compound; space group; method; remark; energy of mixing from ScO2 and ScS2 in the C2/m structure [meV/atom]
ScSO; Cm; optB88-vdW; doubtful: the cell and its end members may not have kept one structure; 105.2